| Compound | Space group | Method | Specific heat at 300 K [J/(g K)] | Electrons part of heat capacity [J/(mol K)] |
|---|---|---|---|---|
| hexagonal Sb2Te | P-3m1 | r²SCAN+rVV10 | 0.201 | 0.3 |